First-principles data

Compound & Symmetry & Case & Functional & Remark & Result \\
\hline
Ca5Al6O14 & Cmc21 & holes & r2SCAN+SOC & The holes are so heavy that they may hop rather than move in bands, which the calculation assumes & absolute Seebeck coefficient S(T = 600 K) at doping level N = 1e+18 cm⁻³ 827 μV/K; absolute Seebeck coefficient S(T = 600 K) at doping level N = 1e+19 cm⁻³ 629 μV/K; absolute Seebeck coefficient S(T = 600 K) at doping level N = 1e+20 cm⁻³ 431 μV/K; absolute Seebeck coefficient S(T = 600 K) at doping level N = 1e+21 cm⁻³ 235 μV/K \\
Pd3PtAl4 & R3 & - & r2SCAN & - & L* 74; a* 10; CIE b* 0.00; C* value in CIELAB color space 10 \\
Bi2Pd2O7 & Fd-3m & - & GW (G₀W₀@r2SCAN) & - & calculated band-gap energy 1.43 eV \\
LaPtGe & Imm2 & - & r2SCAN & - & Pt–Ge nearest-neighbor distance 2.60 Å; La–Pt nearest-neighbor distance 3.09 Å; La–Ge nearest-neighbor distance 3.10 Å \\
kagome-staircase Ni3V2O8 & - & V 2p3/2 level & HSE06 & - & VBM-referenced binding energy (BE) 514.11 eV \\
EuZnAsF & P4/nmm & - & r2SCAN shifted to the HSE06 gap & - & long-wavelength refractive index 2.95; electronic contribution to the dielectric constant 8.68; n(589 nm) 3.01; Δn (long-wavelength limit) 0.293; birefringence Δn at 589 nm 0.141; photon energy hν at the 1 per micron onset of direct absorption 1.42 eV \\
SrFeSn3 & I4mm & - & r2SCAN & - & interband ε_2 at 0.5 eV 71; interband ε_2 at 0.75 eV 42; interband ε_2 at 1 eV 25; interband ε_2 at 1.25 eV 23; interband ε_2 at 1.5 eV 24; interband ε_2 at 2 eV 24 \\
CdHgZn2Se4 & P3m1 & pressurized to 4 GPa & HSE06 & without LO-TO splitting & highest optical phonon frequency at Γ 244 cm^-1 \\